First-principles data

Within optB88-vdW, orthorhombic dimolybdenum carbide is found to have a cell volume (12 atoms) of 150.8 Å³ and a volume per atom of 12.57 Å³.
TaGa2O4 (No. 74) was studied in r2SCAN, where its cell volume (Z = 4) equals 392.6 Å³.
MoZrSe4 (No. 187) was studied in LDA, where its conventional cell volume (6 atoms) equals 127.3 Å³.
L12 TiNi3 was studied in PET-OMat-S (machine-learned potential), where its volume of the conventional unit cell equals 46.66 Å³, its number of formula units Z equals 1 and its volume per atom equals 11.66 Å³.
Hg4TeSe3 (P-43m) was studied in PBE, where its unit cell volume (8 atoms) equals 258.2 Å³.
Within r2SCAN+rVV10, Y3GaC (No. 221) is found to have a unit cell volume of 113.5 Å³ and a number of atoms in the cell of 5.
GeNb2SiSb2 (No. 115) was studied in HSE06, where its unit cell volume equals 110.2 Å³ and its number of formula units Z equals 1.
CuMn2GeO6 (No. 146) was studied in r2SCAN, where its unit-cell volume (hexagonal axes) equals 298.5 Å³, its number of atoms in the cell equals 30 and its volume per atom equals 9.950 Å³.
Within PBE, Ba2SrTi3O9 (No. 156) is found to have a cell volume V of 196.8 Å³ and a number of atoms in the cell of 15.
VCr3B2 (No. 42) was studied in PET-OMat-S (machine-learned potential), where its volume of the conventional unit cell equals 232.7 Å³, its number of atoms in the cell equals 24 and its volume per atom equals 9.694 Å³.
PtSn4 (No. 68) was studied in r2SCAN+rVV10, where its volume of the conventional unit cell (Z = 4) equals 470.8 Å³.
Within r2SCAN+rVV10, Rb5Cr2S6 (No. 15) is found to have a unit cell volume of 1676 Å³, a number of formula units Z of 4 and a volume per atom of 32.23 Å³.
NaOH·H2O (No. 61) was studied in r2SCAN, where its unit-cell volume equals 429.1 Å³ and its number of atoms in the cell equals 48.
Within r2SCAN, Co5Pt4 (Fm-3m) is found to have a cell volume of 1419 Å³ and a number of atoms in the cell of 108.
Rb2K2Sb2O5 (No. 8) was studied in r2SCAN, where its unit cell volume (Z = 2) equals 495.2 Å³.
Within SevenNet-0 (machine-learned potential), CaMnNiP2 (I-4m2) (remark: doubtful: it relaxed to a cell whose proportions differ from the given one's by over 8%) is found to have a unit cell volume (Z = 2) of 142.9 Å³ and a volume per atom of 14.29 Å³.
AgTlO2 (R-3m) was studied in PBEsol, where its cell volume (hexagonal axes) equals 193.7 Å³ and its number of formula units Z equals 3.
CsAmNb2O7 (No. 26) was studied in r2SCAN, where its volume of the unit cell equals 335.9 Å³ and its number of atoms in the cell equals 22.
Rb2Li2MgZnSe4 (No. 21) was studied in PBEsol, where its unit-cell volume equals 491.4 Å³, its number of formula units Z equals 2 and its volume per atom equals 24.57 Å³.
Within PBE, Sr3TiMoO7 (No. 107) is found to have a unit cell volume (Z = 2) of 323.2 Å³ and a volume per atom of 13.47 Å³.
Sr2Rh2Ir3B4 (No. 12) was studied in r2SCAN, where its cell volume V (22 atoms) equals 317.0 Å³.
Within PET-OMat-S (machine-learned potential), BaMgCdGe2 (No. 22) is found to have a conventional cell volume (20 atoms) of 510.3 Å³.
ordered Sn0.25Si0.75C (No. 215) was studied in PBE, where its conventional cell volume (8 atoms) equals 94.55 Å³.
Within PBEsol, CsAuSe3 (C2/c) is found to have a volume of the conventional unit cell (20 atoms) of 603.8 Å³ and a volume per atom of 30.19 Å³.